L21 Pd2HfAl by PBE+D3 => volume of the conventional unit cell 257.4 Å³, number of formula units Z 4, volume per atom 16.09 Å³
monoclinic Pt2Pd4In (#12) by PET-MAD-S 1.6 (machine-learned potential) => volume of the unit cell 218.4 Å³, number of atoms in the cell 14
Ta3NbN4 (Pmm2) by r2SCAN meta-GGA => conventional cell volume 85.20 Å³, number of formula units Z 1, volume per atom 10.65 Å³
monoclinic Mg2Cd2Zn4Te5Se3 (#6) by PET-OMat-S+D3(BJ) (machine-learned potential) => unit cell volume (16 atoms) 458.0 Å³
orthorhombic Na2CrSe2 (#36) by DFT (PBE) => unit-cell volume 480.2 Å³, number of atoms in the cell 20
scheelite-type scandium vanadate (#88) by r2SCAN meta-GGA => unit cell volume (Z = 4) 249.9 Å³
tetragonal WMoO6 (#103) by DFT (PBEsol) => unit cell volume 215.5 Å³, number of formula units Z 2
hexagonal ε-niobium nitride by DFT (PBEsol) => unit cell volume (8 atoms) 84.75 Å³, volume per atom 10.59 Å³
monoclinic Mn6AlGa2B6 (#12) by DFT (PBEsol) => unit cell volume (Z = 2) 270.1 Å³
tetragonal CdBeSiSe4 (#82) by r2SCAN+rVV10 => unit-cell volume 327.9 Å³, number of atoms in the cell 14, volume per atom 23.42 Å³
trigonal Ge5SnS5Te (#156) by DFT-LDA => unit cell volume (12 atoms) 258.4 Å³, volume per atom 21.53 Å³
tetragonal CaRh2Ga2 (#129) by r2SCAN meta-GGA => unit-cell volume (10 atoms) 180.5 Å³, volume per atom 18.05 Å³
tetragonal Hf2Ir4InSn (#123) by DFT (PBEsol) => cell volume 133.0 Å³, number of atoms in the cell 8
CdSn5O6 (Pm) by PBE+D3(BJ) => conventional cell volume 205.7 Å³, number of formula units Z 1
orthorhombic BeCN2 (#38) by r2SCAN+rVV10 => unit cell volume 72.80 Å³, number of formula units Z 2
tetragonal perovskite barium titanate by r2SCAN meta-GGA => cell volume 64.91 Å³, number of atoms in the cell 5
monoclinic ordered Cs0.4Na0.6H (#12) by r2SCAN meta-GGA => unit cell volume 411.8 Å³, number of atoms in the cell 20
orthorhombic VRu2TaO8 (#35) by SevenNet-0 (machine-learned potential) => unit cell volume (Z = 2) 267.5 Å³
monoclinic Cr3CoTe8 (#12) by r2SCAN+rVV10 => unit-cell volume 605.5 Å³, number of atoms in the cell 24
monoclinic TaMo5 (#10) by EAM (force field) => unit cell volume (6 atoms) 95.63 Å³
tetragonal ordered In0.75Ga0.25S (#121) by PET-MAD-S 1.6 (machine-learned potential) => cell volume 393.9 Å³, number of atoms in the cell 16
tetragonal Zr2CN (#123) by r2SCAN meta-GGA => unit cell volume 50.20 Å³, number of formula units Z 1, volume per atom 12.55 Å³
triclinic AlHfF7 (#2) by r2SCAN+rVV10 => conventional cell volume (18 atoms) 203.9 Å³
ScTaP2 (P63/mmc) by DFT (PBEsol) => cell volume 132.8 Å³, number of atoms in the cell 8, volume per atom 16.59 Å³